DFT results

## ZrPtGe [F-43m], pressurized to 12 GPa
PBEsol results
remark: without LO-TO splitting
highest-frequency Γ mode without LO–TO splitting: 240 cm^-1